Calculated properties

Compound; Space group; Method; Result
trigonal SrCaBe4N4; P-3m1; r²SCAN; "volume of the unit cell (10 atoms) 96.40 Å³; volume per atom 9.640 Å³"
Sb2O3; Fdd2; PET-MAD-S 1.6 (machine-learned potential); "cell volume V 865.5 Å³; number of atoms in the cell 40"